Simulation summary

| crystal | space group | system | functional | remark | result |
|---|---|---|---|---|---|
| ZrGeTeSe3 | Cmc21 | - | r²SCAN+rVV10 | - | Ge quadrupolar coupling constant CQ (absolute value) 59.0 MHz; highest pure quadrupole resonance frequency of germanium 9.83 MHz; electric field gradient Vzz at Te 26.9 ×10²¹ V/m²; Te quadrupolar asymmetry parameter ηQ 0.13 |
| Co4Ge3SiV4 | P-43m | - | GW (G0W0 from PBEsol) | - | computed band gap Eg 1.02 eV |
| Cr2HfN5Ti2 | R3m | zirconium-on-titanium substitution (site 1 of 2), 1 out of 8 | DFT-r2SCAN | doubtful: it includes the strain energy of another functional's geometry | substitutional energy 0.36 eV |
| VNi5Zn4 | P4/mmm | - | DFT-r2SCAN | - | DOS at EF 0.49 per eV per atom |
| Mg14NiCu | Amm2 | - | DFT-r2SCAN | - | interband contribution to ε2 at 3 eV 4.0; interband contribution to ε2 at 5 eV 1.0 |
| Cu2F6Ga | Pnnm | - | r²SCAN+U | - | total magnetic moment per atom 0.11 μB per atom |
| In6N2P3Sb | Pm | - | DFT-r2SCAN | - | unit-cell parameter a 5.687 angstrom; lattice parameter b 3.985 angstrom; unit cell dimension c 12.26 angstrom; density 5.569 g/cm^3; average nearest-neighbour interatomic distance 2.364 angstrom; cell angle beta (conventional cell) 90.30 ° |
| AuY3Zn2 | P4/mmm | - | DFT-r2SCAN | - | maximum ρλ over the transport axes 19.2 ×10⁻¹⁶ Ω m² |
| BiCr2O6Sr | P1 | - | r²SCAN+U | - | convex hull distance ΔE_hull 40 meV atom⁻¹; density 7.10 g/cm^3; formation energy per atom including spin-orbit coupling -2.192 eV per atom |
| AgBiCl6Cs2 double perovskite | - | biaxially strained by -0.75% in the (001) plane | GLLB-SC | - | electron effective mass 0.37 m_0 |
| BaNbO6Sb | P-31c | tungsten-on-niobium substitution | r²SCAN with HSE06 band edges | - | unpaired-spin count for q = +1 0.00; unpaired-spin count for q = 0 1; unpaired-spin count for q = -1 0.00 |
| Cu2Nb | P6/mmm | - | DFT-r2SCAN | - | a-axis resistivity at room temperature 34 micro-ohm cm; c-axis resistivity at room temperature 3.9 micro-ohm cm |
| Na2H2P2O6·6H2O | C2/c | - | r²SCAN+rVV10 | - | specific heat at constant volume at 298 K 1.22 J g⁻¹ K⁻¹ |
| TaNiRh | I4mm | (001) surface, no spin | DFT-r2SCAN | - | surface formation energy 2.37 J/m^2 |
| F8SrY2 | C2/m | - | DFT-r2SCAN | - | bulk elastic modulus 90 GPa |
| AgMnO6Pu | P-31c | - | DFT-HSE06 | - | computed band gap Eg 1.21 eV |
| non-crystalline Si68N8O10H14 (at.%, ρ = 2.371 g/cm³) | - | - | r²SCAN+rVV10 | a learned potential made the glass | harmonic phonon specific heat at 100 K 0.288 J g⁻¹ K⁻¹; harmonic phonon specific heat at 150 K 0.454 J g⁻¹ K⁻¹; harmonic phonon specific heat at 200 K 0.588 J g⁻¹ K⁻¹; harmonic phonon specific heat at 250 K 0.690 J g⁻¹ K⁻¹; harmonic phonon specific heat at room temperature 0.768 J g⁻¹ K⁻¹; harmonic phonon specific heat at 400 K 0.873 J g⁻¹ K⁻¹ |
| I2NbO | C2 | - | r²SCAN+rVV10 | - | phonon cutoff frequency 876 cm^-1; zone-center wavenumber νLO of the highest longitudinal mode 742 cm^-1; mean vibrational frequency 197 cm^-1; θD (from mean phonon frequency) 378 K; largest phonon band gap 120 cm^-1; zero-point energy 36.6 meV atom⁻¹ |
| AlCoFeO4 | P41 | - | r²SCAN+U | - | O 2p orbital occupancy per atom 5.2; centroid of the occupied O 2p PDOS (E_VBM = 0) -3.89 eV |
| Ag2F2SSr2Te | P4mm | - | DFT-HSE06 | - | high-frequency relative permittivity 5.03; index of refraction (n) 2.24; birefringence 0.259; below-gap reflectance 0.147; electronic part of the polarisability (αel) 22.7 Å³ per formula unit |
| Cu3GaAl2Se6 | C2 | self-trapped electron | DFT-r2SCAN | no self-trapped carrier was found | trapping energy 0.00 eV |
| MnPt(001)/Bi2TeO5(100) junction | - | - | r²SCAN+rVV10 | - | shortest film–substrate distance 2.00 angstrom; interface dipole potential -0.11 eV |
| GaGe3La2 | Pmm2 | - | DFT-r2SCAN | - | color coordinate L* 79; a* 1; CIELAB b* 9; C*ab 9 |
| C13H12ClN3O3 | Cc | - | r²SCAN+rVV10 | - | electron density-of-states effective mass 8.9 m_0; electron effective density of states (Nc) at room temperature 6.6e+20 cm⁻³; splitting between the lowest and second-lowest conduction bands 0.00 eV; hole eff. mass 3.9 m_0; valence-band density-of-states effective mass 7.7 m_0; effective density of states in the valence band at room temperature 5.4e+20 cm⁻³ |
| La3O7Os | Cmcm | - | DFT-r2SCAN | - | volume per atom 14.6 A^3/atom |
| Sc5TiZn6 | Cmmm | - | DFT-r2SCAN | - | shear modulus G 46.8 GPa; modulus of elasticity in tension 119 GPa; Poisson ratio (ν) 0.27; density 5.12 g/cm^3; B 85.1 GPa; AU 2.0 |
| TiFeGa | P-62m | - | r²SCAN with spin–orbit coupling | - | magnetocrystalline anisotropy coefficient 0.51 MJ/m³; MAE 0.13 meV per magnetic atom |
| CsSe3YZn | Cmcm | - | PBE+D3 | - | ΔHf -1.44 eV per atom |
| Se8TiZr3 | Immm | - | GFN1-xTB (tight binding) | - | volume per atom 24.3 A^3/atom |
| I4/mcm Mo2B(101) on C2/c Ta2O5(100) | - | - | r²SCAN+rVV10 | - | shortest film–substrate distance 2.04 angstrom; interface dipole potential -0.91 eV |
| C16H10O2S | P-1 | - | r²SCAN+rVV10 | - | S 3p orbital occupancy per atom 3.8; centroid of the occupied S 3p PDOS (E_VBM = 0) -2.90 eV |
| Al(111) on Ti-ended PbTiO3(100) (tetragonal perovskite structure) | - | - | r²SCAN+rVV10 | this method failed its lab check | work of separation W_sep 1.21 J/m^2; work of adhesion Wad (at most 2γ_metal) 1.21 J/m^2; θc 80 ° |